Calculated properties

ZnInVF₆ [C2] was studied in r2SCAN+U, where its μ_0M_s equals 0.16 T.
ordered Hf₀.₇₅Zr₀.₂₅Zn₂ [P3m1] was studied in r2SCAN, where its μ_0M_s equals 0.25 T and its spin polarisation P(E_F) equals -26 %.
V₈Cr₂Mn [C2/m] was studied in r2SCAN, where its μ_0M_s equals 0.16 T and its spin polarisation P(E_F) equals 0.0 %.
Within r2SCAN+U, Cs₂NpO₂(SO₄)₂ [P2₁/c] is found to have a μ_0M_s of 0.043 T.
PdIrTeO₆ [P-31c] was studied in r2SCAN, where its μ_0M_s equals 0.11 T and its spin polarisation P(E_F) equals 100 %.
Ba₃AcIr₂O₉ [P6₃/mmc] was studied in r2SCAN, where its μ_0M_s equals 0.048 T and its spin polarisation P(E_F) equals -83 %.
Within r2SCAN, Ni₁₂RhGe₃ [P4/mmm] is found to have a μ_0M_s of 0.33 T and a spin polarisation P(E_F) of -57 %.
Within r2SCAN+rVV10, MnH₂Se₂ [C2/m] is found to have a μ_0M_s of 0.37 T and a spin polarisation P(E_F) of 99 %.
Within r2SCAN, 3c-Fe₇Se₈ is found to have a μ_0M_s of 0.17 T. In the lab, Fe7Se8 (NiAs type, ordered vacancies) shows a saturation magnetisation of 0.0855 T (single crystal, 90 K, torque).
NbFe₂Ru [F-43m] was studied in r2SCAN, where its μ_0M_s equals 1.06 T and its spin polarisation P(E_F) equals 18 %.
Within r2SCAN+rVV10, Cs₄NaNp₃Se₈ [R-3m] is found to have a μ_0M_s of 0.22 T and a spin polarisation P(E_F) of 100 %.
Within r2SCAN, Ti11Rh4Zn9 [Cmmm] is found to have a μ_0M_s of 0.087 T and a spin polarisation P(E_F) of -3 %.
Within r2SCAN+rVV10, C₂H₂₀CuLi₂N₆O₂₂P₆ [P-1] is found to have a μ_0M_s of 0.020 T.
NiV₃(PO₄)₄ [Pm] was studied in r2SCAN+U, where its μ_0M_s equals 0.30 T.
ordered La₄Sb₁.₅As₁.₅ [C2] was studied in r2SCAN+rVV10, where its μ_0M_s equals 0.036 T and its spin polarisation P(E_F) equals -15 %.
Within r2SCAN, MnPt₉Zn₂ [P4/mmm] is found to have a μ_0M_s of 0.27 T and a spin polarisation P(E_F) of 6 %.
Within r2SCAN+U, CoCr₃(PO₄)₆ [P1] is found to have a μ_0M_s of 0.20 T and a spin polarisation P(E_F) of 100 %.
Within r2SCAN, Ti₃Nb₃Sn₂ [Pmm2] is found to have a μ_0M_s of 0.28 T and a spin polarisation P(E_F) of 14 %.
manganese(II) metavanadate [C2/m] was studied in r2SCAN+U, where its μ_0M_s equals 0.50 T.
Within r2SCAN, MnNi₂Cu [P4/mmm] is found to have a μ_0M_s of 1.22 T and a spin polarisation P(E_F) of -53 %.
Within r2SCAN, Sc₃Rh₂ [P4/mmm] is found to have a μ_0M_s of 0.14 T and a spin polarisation P(E_F) of 33 %.
Within r2SCAN, Co₃Ir [Imm2] is found to have a μ_0M_s of 1.48 T and a spin polarisation P(E_F) of -37 %.
Within r2SCAN, Ti₂Co₃Ge₂ [R3m] is found to have a μ_0M_s of 0.13 T and a spin polarisation P(E_F) of 100 %.
NaInPaBr6 [P-31c] was studied in r2SCAN+rVV10, where its μ_0M_s equals 0.036 T.